Formula  Method  Result
P42/mnm MoO2(100) on P21/c ZrO2(110)  r2SCAN+rVV10  shortest nearest-neighbor distance across the interface 1.79 Å; dipole potential step across the interface 1.84 eV
Al(111)/Al4CO4(110)  r2SCAN+rVV10  shortest nearest-neighbor distance across the interface 1.79 Å; dipole potential step across the interface 0.248 eV
P6/mmm LaZn5(11-21) on Fm-3m LaP(100)  r2SCAN+rVV10  shortest nearest-neighbor distance across the interface 2.40 Å; dipole potential step across the interface 0.42 eV
ZnGa2O4(100)/Ge(100)  r2SCAN+rVV10  shortest nearest-neighbor distance across the interface 1.75 Å; dipole potential step across the interface 1.06 eV
P41212 SiO2(100) on F-43m GaAs(110)  r2SCAN+rVV10  shortest nearest-neighbor distance across the interface 1.83 Å
Pm-3m TbHg(110) on F-43m DyNiSb(110)  r2SCAN+rVV10  shortest nearest-neighbor distance across the interface 2.74 Å; dipole potential step across the interface 0.13 eV
PdS2(001)/GaP(100)  r2SCAN+rVV10  shortest nearest-neighbor distance across the interface 2.28 Å; dipole potential step across the interface -1.35 eV
I41md TaAs(001) on P41212 TeO2(100)  r2SCAN+rVV10  shortest nearest-neighbor distance across the interface 1.90 Å
ScAl3(110)/YScO3(001)  r2SCAN+rVV10  shortest nearest-neighbor distance across the interface 1.96 Å; dipole potential step across the interface 0.00 eV
Fm-3m Cu(110) on Fm-3m HfO2(110), fit 4  r2SCAN+rVV10  shortest nearest-neighbor distance across the interface 2.02 Å; dipole potential step across the interface 1.20 eV
Fd-3m YNi2(110) on I41md NbAs(001), fit 2  r2SCAN+rVV10  shortest nearest-neighbor distance across the interface 2.45 Å
cubic TaN(100)/tetragonal BaTiO3(100)  r2SCAN+rVV10  shortest nearest-neighbor distance across the interface 2.04 Å; dipole potential step across the interface -1.27 eV
Ca(100)/SnO(001)  r2SCAN+rVV10  shortest nearest-neighbor distance across the interface 3.64 Å; dipole potential step across the interface -1.26 eV
ZrW2(111)/rhombohedral InSe(0001)  r2SCAN+rVV10  shortest nearest-neighbor distance across the interface 2.44 Å; dipole potential step across the interface -1.61 eV
VTc(111)/LuNbO4(010)  r2SCAN+rVV10  shortest nearest-neighbor distance across the interface 1.83 Å; dipole potential step across the interface -0.20 eV
PrH2(111)/rhombohedral Al2O3(0001)  r2SCAN+rVV10  shortest nearest-neighbor distance across the interface 1.67 Å; dipole potential step across the interface 0.66 eV
Mg(10-10)/Pt2Ge3(100)  r2SCAN+rVV10  shortest nearest-neighbor distance across the interface 2.53 Å
Fe(110)/GdVO4(100)  r2SCAN+rVV10  shortest nearest-neighbor distance across the interface 1.91 Å; dipole potential step across the interface 0.24 eV
Sn(100)/tetragonal GeO2(110)  r2SCAN+rVV10  shortest nearest-neighbor distance across the interface 2.15 Å; dipole potential step across the interface -2.01 eV
Al(111)/CaO2(001)  r2SCAN+rVV10  shortest nearest-neighbor distance across the interface 1.77 Å; dipole potential step across the interface 0.807 eV
Ti3Se4(10-10)/MgSiN2(010)  r2SCAN+rVV10  shortest nearest-neighbor distance across the interface 1.85 Å; dipole potential step across the interface -0.02 eV
Fm-3m Al(100) on P21/c La2SiO5(010), fit 4  r2SCAN+rVV10  shortest nearest-neighbor distance across the interface 1.79 Å; dipole potential step across the interface 1.61 eV
ZrTe2(0001)/BeO(10-10)  r2SCAN+rVV10  shortest nearest-neighbor distance across the interface 3.13 Å; dipole potential step across the interface 0.09 eV
YbIn(110)/ZrSe3(001)  r2SCAN+rVV10  shortest nearest-neighbor distance across the interface 3.02 Å; dipole potential step across the interface -1.04 eV